Computed values

PaHS2 (R3m)
functional: r2SCAN+rVV10
single-layer electron affinity: 5.50 eV
geometric thickness of one layer (without vdW radii): 3.27 Å
layer strain upon isolation from the bulk: 0.0 %
interlayer distance in the bulk crystal: 6.27 Å
closest atomic contact between neighboring layers: 3.71 Å

CaGeI4 (C2/m)
functional: r2SCAN+rVV10
single-layer electron affinity: 3.51 eV
geometric thickness of one layer (without vdW radii): 3.54 Å
layer strain upon isolation from the bulk: 0.0 %
interlayer distance in the bulk crystal: 6.92 Å
closest atomic contact between neighboring layers: 4.19 Å

monoclinic diindium pentatelluride (#12)
functional: r2SCAN+rVV10
single-layer electron affinity: 3.87 eV
geometric thickness of one layer (without vdW radii): 4.13 Å
interlayer distance in the bulk crystal: 6.74 Å
closest atomic contact between neighboring layers: 4.00 Å

rhombohedral GaGePo (#166)
functional: r2SCAN+rVV10
single-layer electron affinity: 4.00 eV
geometric thickness of one layer (without vdW radii): 8.32 Å
layer strain upon isolation from the bulk: -0.2 %
interlayer distance in the bulk crystal: 11.82 Å
closest atomic contact between neighboring layers: 4.24 Å

rhombohedral CaMgSbI (#166)
functional: r2SCAN+rVV10
single-layer electron affinity: 3.57 eV
geometric thickness of one layer (without vdW radii): 11.01 Å
layer strain upon isolation from the bulk: 0.0 %
interlayer distance in the bulk crystal: 14.40 Å
closest atomic contact between neighboring layers: 4.32 Å